DFT results

Calculations on tetragonal CsBr$_4$Cl (space group I4$_1$/amd, No. 141) with r2SCAN+rVV10 yield a field gradient Vzz (Cs) of -5.09 ×10²¹ V/m², a field gradient's asymmetry (Cs) of 0.00, a quadrupole coupling size (Cs) of 0.422 MHz, a highest NQR line (Cs) of 0.090 MHz, a field gradient Vzz (Br) of 90.6 ×10²¹ V/m² and a field gradient's asymmetry (Br) of 0.04. With GGA-PBEsol, we obtain for rhombohedral ZnSc$_4$P$_4$S (space group R3m, No. 160) a lowest optical phonon at the zone centre (negative if imaginary) of 13.36 cm⁻¹. With r2SCAN+D3(BJ), we obtain for a sheet of Hf2Ti2Se5Te3 (space group Pm) (1 layer) a cleavage energy of 0.35 J/m2. Calculations on C6H6CeNO8S (space group P-1) with r2SCAN+rVV10 yield a quadrupole coupling size (S) of 3.23 MHz and a highest NQR line (S) of 1.79 MHz.